Simulation summary

AlYH6 (R-3m, #166) by evGW0 from r2SCAN -> evGW0 direct band gap 4.70 eV